Calculated properties

| Crystal | Space group | Case | Method | Remark | Result |
|---|---|---|---|---|---|
| MgCaSr₂ | I4/mmm, no. 139 | - | r2SCAN meta-GGA | - | elastic stiffness constant C11 29.5 GPa; elastic stiffness constant C12 6.0 GPa; elastic stiffness constant C13 14.0 GPa; elastic stiffness constant C33 22.1 GPa; elastic stiffness constant C44 12.9 GPa; elastic stiffness constant C66 9.6 GPa |
| GaIn₂Y₆P₃ | C2/m, no. 12 | under biaxial strain of +0.5% in the (010) plane | DFT (PBEsol) | - | minimum optical phonon frequency ω_min at the Γ point (imaginary modes negative) 50.30 cm-1 |
| GaBa₄O | P2₁/m, no. 11 | - | r2SCAN meta-GGA | - | energy above the ground-state hull 38 meV/atom; cohesive energy 3.36 eV per atom; density ρ 4.32 g/cc |
| CsYIn2Br3Cl3 | P1 | - | DFT (PBEsol) | - | average high-frequency dielectric constant 3.722; long-wavelength refractive index n∞ averaged over polarisation directions 1.929 |
| ZnZr₂ | I4/mmm, no. 139 | - | r2SCAN meta-GGA | - | net magnetic moment μ 0.0 μB/atom |
| C₄H₆ClN₃O₅ | Pca2₁, no. 29 | - | r2SCAN+rVV10 | - | N 2p PDOS per atom integrated over occupied states 3.9; nitrogen 2p band centre (filled states only, valence band top at zero) -6.03 eV; Cl 3p PDOS per atom integrated over occupied states 1.4; chlorine 3p band centre (filled states only, valence band top at zero) -7.58 eV |
| BeCs₄P₂ | R3̄m, no. 166 | - | DFT (PBEsol) | - | minimum optical phonon frequency ω_min at the Γ point (imaginary modes negative) 37.42 cm-1; average high-frequency dielectric constant 5.154; long-wavelength refractive index n∞ averaged over polarisation directions 2.270 |
| Ag2CuInS4 | I-4 | - | r2SCAN meta-GGA | without LO-TO splitting | maximum zone-center phonon frequency (no LO-TO splitting) 310 cm-1 |
| glassy 69.3TiO₂·30.7Al₂O₃ | - | - | r2SCAN with HSE06's shift | a learned potential made the glass | theoretical Tauc optical gap 4.16 eV; n (λ = 633 nm) 2.085 |
| ZnAg₂SiS₄ | Pmn2₁, no. 31 | under biaxial strain of +1% in the (001) plane | r2SCAN meta-GGA | - | minimum optical phonon frequency ω_min at the Γ point (imaginary modes negative) 34.66 cm-1; average high-frequency dielectric constant 5.776; long-wavelength refractive index n∞ averaged over polarisation directions 2.403 |
| Th₂GeC | R3̄m, no. 166 | - | r2SCAN+rVV10 | - | formation energy from the elements -0.6 eV per atom |
| GaNi₄Y | P6̄m2, no. 187 | - | r2SCAN meta-GGA | - | 450 nm reflectance 55 %; 550 nm reflectance 61 %; 633 nm reflectance 65 %; 650 nm reflectance 65 % |